crystal, symmetry, functional, result
S8 Sn1 Ta3, P6₃mc, r²SCAN, field gradient Vzz (Sn) -3.04 ×10²¹ V/m²; field gradient's asymmetry (Sn) 0.00; field gradient Vzz (Ta) 12.4 ×10²¹ V/m²; field gradient's asymmetry (Ta) 0.60; quadrupole coupling size (Ta) 952 MHz; highest NQR line (Ta) 196 MHz
La2CuZn2, C2/m, r²SCAN, field gradient Vzz (Cu) 4.90 ×10²¹ V/m²; field gradient's asymmetry (Cu) 0.11; quadrupole coupling size (Cu) 26.1 MHz; highest NQR line (Cu) 13.1 MHz
RbCuScSe3, P21/m, r2SCAN+rVV10, field gradient Vzz (Rb) -3.56 ×10²¹ V/m²; field gradient's asymmetry (Rb) 0.69; quadrupole coupling size (Rb) 11.5 MHz; highest NQR line (Rb) 6.20 MHz; field gradient Vzz (Cu) -4.71 ×10²¹ V/m²; field gradient's asymmetry (Cu) 0.99
Mo3 Ta1, P2₁/m, r²SCAN, field gradient Vzz (Ta) 0.88 ×10²¹ V/m²; field gradient's asymmetry (Ta) 0.96; quadrupole coupling size (Ta) 67.7 MHz; highest NQR line (Ta) 13.1 MHz
Cu2FeGeTe4, I-42m, r2SCAN+rVV10, field gradient Vzz (Cu) -0.70 ×10²¹ V/m²; field gradient's asymmetry (Cu) 0.07; quadrupole coupling size (Cu) 3.72 MHz; highest NQR line (Cu) 1.86 MHz; field gradient Vzz (Fe) -10.6 ×10²¹ V/m²; field gradient's asymmetry (Fe) 0.04
Al1 Sc1 Si1, Pnma, r²SCAN, field gradient Vzz (Sc) -1.23 ×10²¹ V/m²; field gradient's asymmetry (Sc) 0.05; quadrupole coupling size (Sc) 6.55 MHz; highest NQR line (Sc) 1.40 MHz; field gradient Vzz (Al) 1.00 ×10²¹ V/m²; field gradient's asymmetry (Al) 0.64
SrCa2F6, I4/mmm, r²SCAN, field gradient Vzz (Sr) -3.35 ×10²¹ V/m²; field gradient's asymmetry (Sr) 0.00; quadrupole coupling size (Sr) 24.7 MHz; highest NQR line (Sr) 4.12 MHz; field gradient Vzz (Ca) 0.47 ×10²¹ V/m²; field gradient's asymmetry (Ca) 0.00
Fe1 Rh1 Sb2 Ti2, R3m, r²SCAN, field gradient Vzz (Fe) 0.03 ×10²¹ V/m²; field gradient Vzz (Rh) -2.72 ×10²¹ V/m²; field gradient's asymmetry (Rh) 0.00
H2 K1 Se2 Tl1, I4/m, r²SCAN, field gradient Vzz (H) 1.55 ×10²¹ V/m²; field gradient's asymmetry (H) 0.00; quadrupole coupling size (H) 0.107 MHz; highest NQR line (H) 0.081 MHz; field gradient Vzz (Se) 36.8 ×10²¹ V/m²; field gradient's asymmetry (Se) 0.04
Ca3AuSn3Ge2, P-62m, r²SCAN, field gradient Vzz (Ca) -0.29 ×10²¹ V/m²; field gradient's asymmetry (Ca) 0.95; quadrupole coupling size (Ca) 0.291 MHz; highest NQR line (Ca) 0.056 MHz; field gradient Vzz (Sn) -9.11 ×10²¹ V/m²; field gradient's asymmetry (Sn) 0.55
RbSnGeCl5, C2/c, r2SCAN+rVV10, field gradient Vzz (Rb) 2.87 ×10²¹ V/m²; field gradient's asymmetry (Rb) 0.04; quadrupole coupling size (Rb) 9.28 MHz; highest NQR line (Rb) 4.64 MHz; field gradient Vzz (Sn) 8.78 ×10²¹ V/m²; field gradient's asymmetry (Sn) 0.44
NiCo₈S₈ pentlandite, -, r²SCAN, field gradient Vzz (Ni) 0.30 ×10²¹ V/m²; field gradient's asymmetry (Ni) 0.00; quadrupole coupling size (Ni) 1.18 MHz; highest NQR line (Ni) 0.592 MHz; field gradient Vzz (Co) -3.05 ×10²¹ V/m²; field gradient's asymmetry (Co) 0.21
Cu3 S3 Y1, P-31m, r²SCAN, field gradient Vzz (S) 0.81 ×10²¹ V/m²; field gradient's asymmetry (S) 0.10; quadrupole coupling size (S) 1.35 MHz; highest NQR line (S) 0.678 MHz
Pt2 Ru1 Sc3, P4/mmm, r²SCAN, field gradient Vzz (Ru) 2.97 ×10²¹ V/m²; field gradient's asymmetry (Ru) 0.00; quadrupole coupling size (Ru) 33.0 MHz; highest NQR line (Ru) 9.91 MHz
Ce6CO5, C2/m, r²SCAN, field gradient Vzz (C) -0.06 ×10²¹ V/m²; field gradient's asymmetry (C) 0.58
I-Cu₂WS₄, I-42m, r2SCAN+rVV10, field gradient Vzz (S) 3.75 ×10²¹ V/m²; field gradient's asymmetry (S) 0.69; quadrupole coupling size (S) 6.30 MHz; highest NQR line (S) 3.39 MHz
Al1 Mn1 V1, I4mm, r²SCAN, field gradient Vzz (V) 1.09 ×10²¹ V/m²; field gradient's asymmetry (V) 0.00; quadrupole coupling size (V) 1.37 MHz; highest NQR line (V) 0.294 MHz; field gradient Vzz (Mn) -1.11 ×10²¹ V/m²; field gradient's asymmetry (Mn) 0.00
Al1 In2 Y3, Cmmm, r²SCAN, field gradient Vzz (In) -0.38 ×10²¹ V/m²; field gradient's asymmetry (In) 0.44; quadrupole coupling size (In) 7.16 MHz; highest NQR line (In) 1.17 MHz; field gradient Vzz (Al) -0.32 ×10²¹ V/m²; field gradient's asymmetry (Al) 0.27
Ba1 Sb3 Sr3, P2₁3, r2SCAN+rVV10, field gradient Vzz (Ba) -5.40 ×10²¹ V/m²; field gradient's asymmetry (Ba) 0.00; quadrupole coupling size (Ba) 30.8 MHz; highest NQR line (Ba) 15.4 MHz; field gradient Vzz (Sb) 4.75 ×10²¹ V/m²; field gradient's asymmetry (Sb) 0.51
Ba6 Br2 I3 Rh1, C2/m, r2SCAN+rVV10, field gradient Vzz (Rh) -1.93 ×10²¹ V/m²; field gradient's asymmetry (Rh) 0.84; field gradient Vzz (Br) 0.30 ×10²¹ V/m²; field gradient's asymmetry (Br) 0.43; quadrupole coupling size (Br) 2.21 MHz; highest NQR line (Br) 1.14 MHz
K2AgCdBr6, P21/c, r2SCAN+rVV10, field gradient Vzz (K) -0.71 ×10²¹ V/m²; field gradient's asymmetry (K) 0.35; quadrupole coupling size (K) 1.04 MHz; highest NQR line (K) 0.529 MHz; field gradient Vzz (Ag) -6.19 ×10²¹ V/m²; field gradient's asymmetry (Ag) 0.08
Cl6 Co2 Zn1, C2/c, r2SCAN+U+rVV10, field gradient Vzz (Zn) 2.01 ×10²¹ V/m²; field gradient's asymmetry (Zn) 0.41; quadrupole coupling size (Zn) 5.93 MHz; highest NQR line (Zn) 1.72 MHz; field gradient Vzz (Co) 4.21 ×10²¹ V/m²; field gradient's asymmetry (Co) 0.18
Rh2 Si4 Y1, Pnma, r²SCAN, field gradient Vzz (Y) 3.68 ×10²¹ V/m²; field gradient's asymmetry (Y) 0.10
Au2 Ca1 Ge1 Sn1, P4/nmm, r²SCAN, field gradient Vzz (Ge) -1.21 ×10²¹ V/m²; field gradient's asymmetry (Ge) 0.00; quadrupole coupling size (Ge) 5.76 MHz; highest NQR line (Ge) 0.960 MHz
C₂₄H₁₆F₄N₂O₄, P-1, r2SCAN+rVV10, field gradient Vzz (N) -7.64 ×10²¹ V/m²; field gradient's asymmetry (N) 0.22; quadrupole coupling size (N) 3.78 MHz; highest NQR line (N) 3.04 MHz
Mo12 Ni1 Si3, Pmmm, r²SCAN, field gradient Vzz (Ni) -1.17 ×10²¹ V/m²; field gradient's asymmetry (Ni) 0.17; quadrupole coupling size (Ni) 4.59 MHz; highest NQR line (Ni) 2.31 MHz
Ba1 Bi1 H1 Mg1, P3m1, r2SCAN+rVV10, field gradient Vzz (H) 0.26 ×10²¹ V/m²; field gradient's asymmetry (H) 0.00; quadrupole coupling size (H) 0.018 MHz; highest NQR line (H) 0.013 MHz
La4 O2 Si1, Cmcm, r²SCAN, field gradient Vzz (Si) -1.72 ×10²¹ V/m²; field gradient's asymmetry (Si) 0.70; field gradient's asymmetry (O) 0.62
ordered Mg₁.₅Zn₀.₅Rh, Cmmm, r²SCAN, field gradient Vzz (Rh) -2.08 ×10²¹ V/m²; field gradient's asymmetry (Rh) 0.37; field gradient Vzz (Zn) 5.48 ×10²¹ V/m²; field gradient's asymmetry (Zn) 0.16; quadrupole coupling size (Zn) 16.2 MHz; highest NQR line (Zn) 4.83 MHz
Ba2Rh2Zn, Immm, r²SCAN, field gradient Vzz (Ba) -7.89 ×10²¹ V/m²; field gradient's asymmetry (Ba) 0.40; quadrupole coupling size (Ba) 45.0 MHz; highest NQR line (Ba) 23.1 MHz; field gradient Vzz (Rh) -7.67 ×10²¹ V/m²; field gradient's asymmetry (Rh) 0.76
Al1 As1 S4, P-42c, r2SCAN+rVV10, field gradient Vzz (Al) -1.24 ×10²¹ V/m²; field gradient's asymmetry (Al) 0.19; quadrupole coupling size (Al) 4.41 MHz; highest NQR line (Al) 1.31 MHz; field gradient Vzz (As) -0.58 ×10²¹ V/m²; field gradient's asymmetry (As) 0.63
Ag3 F8 Mn1, C222, r2SCAN+U, field gradient Vzz (Mn) 2.97 ×10²¹ V/m²; field gradient's asymmetry (Mn) 0.10; quadrupole coupling size (Mn) 23.7 MHz; highest NQR line (Mn) 7.11 MHz